We ran r2SCAN+SOC on AgCu<sub>3</sub> (R-3m) and found that its N(E) within ~0.4 eV of E<sub>F</sub> is 0.280 states/eV per atom.